- rhombohedral BaZnAl₂ (space group R3m): DFT (r2SCAN) real relative permittivity (n² − k²) at 633 nm -1.6, Im(ε) at 633 nm 25
- orthorhombic KLaSi (space group Pmmn): DFT (r2SCAN) maximum on-site magnetic moment 0.16 μB, volume magnetization μ_0M 0.00 T, magnitude of the spin polarization at the Fermi level 2 %, ferromagnetic stabilization energy relative to the lowest competing magnetic order -8 meV per magnetic atom